Calculated properties

crystal	symmetry	system	functional	remark	transition level above valence band (+3/+1) [eV]	transition level below conduction band (+3/+1) [eV]
WOBr4	I4	S on Br's site	r2SCAN+rVV10 with HSE06 band edges	further charges may be stable	0.11	1.70